DFT results

r²SCAN gives monoclinic cerium iridium hydride CeIrH<sub>4</sub> (C2/c) an electrons per atom (filled shells, Ce 5d) of 1.7, a band centre from the valence band top (filled shells, Ce 5d) of -4.13 eV, an electrons per atom (filled shells, Ce 4f) of 1.2, a band centre from the valence band top (filled shells, Ce 4f) of -0.32 eV, an electrons per atom (filled shells, Ir 5d) of 8.1 and a band centre from the valence band top (filled shells, Ir 5d) of -2.81 eV.

r²SCAN gives tetragonal Au1 Pd7 Te2 (I4/mmm, no. 139) a width of hyperbolic range of 0.00 eV and a mean interband ε2 from 800 to 2500 nm of 36.

RPA@r2SCAN predicts that tetragonal tungsten silicide WSi (P4/nmm) has a formation energy of -0.20 eV/atom.

r2SCAN+rVV10 predicts that the (101) surface of Cs4TlSbCl12 (I41/amd) (ending in Cl (out of SbCl3) over half a plane of Cl, 2 Cs, TlCl3 (out of TlCl4) and Cs2Cl2, from the bulk band edges) has a surface electron affinity of 5.63 eV.

r2SCAN+rVV10 predicts that trigonal thallium silver gold chloride Tl<sub>3</sub>AgAu<sub>2</sub>Cl<sub>9</sub> (P-3m1) has a nearest neighbours (Au–Cl) of 2.50 Å, a nearest neighbours (Ag–Cl) of 2.55 Å and a nearest neighbours (Tl–Cl) of 3.46 Å.

r²SCAN gives cubic lithium silver telluride LiAgTe (F-43m) an energy above hull of 45 meV/atom, a cohesive energy of 2.84 eV/atom, a density of 5.84 g/cm³ and a formation energy with spin-orbit coupling of -0.598 eV/atom.

r²SCAN gives orthorhombic tin gallium chloride SnGaCl<sub>5</sub> (Immm) a formation energy of -1.07 eV/atom.

WC gives orthorhombic Ti<sub>4</sub>Pt<sub>4</sub>Ge<sub>3</sub>Si (Amm2) a calculated band gap of 0.88 eV.

GGA-PBEsol gives tetragonal tantalum niobium arsenide TaNb<sub>2</sub>As (I-4) a calculated band gap of 0.00 eV.

r2SCAN shifted to the HSE06 gap gives orthorhombic Mo<sub>2</sub>O<sub>3</sub>(PO<sub>4</sub>)<sub>2</sub> (Pnma) a refractive index at long wavelengths of 2.04, an electronic permittivity of 4.15, a refractive index at 589 nm of 2.14, a birefringence at long wavelengths of 0.051, a birefringence at 589 nm of 0.075 and a Abbe number of 12.

HSE06 gives a vacancy of Be next to a vacancy of Be in wurtzite BeO (P63mc) (remark: v_Be–v_Be can rearrange into a lower defect) a net spin moment (charge 0) of 2 μB and a net spin moment (charge -2) of 2 μB.

r²SCAN gives orthorhombic SrAu<sub>10</sub>In<sub>2</sub> intermetallic (Fmmm) a unscreened plasma energy of free electrons of 5.06 eV, a least unscreened plasma energy over polarisations of 4.41 eV, a plasmonic quality −ε1/ε2 at 633 nm of 1.2, a sunlight absorbed by an opaque piece of 27 %, a daylight through a 10 nm film of 31 % and a width of hyperbolic range of 0.00 eV.